Task: estimate the r²SCAN+rVV10 result for Pb₂CdO₂Cl₂ (space group C2/m).
Answer: V/N 21.4 A^3/atom

Q: What does r²SCAN+U+rVV10 give for RbTl₂MoBr₆ (space group P2₁/c)?
A: The J_s is 0.10 T.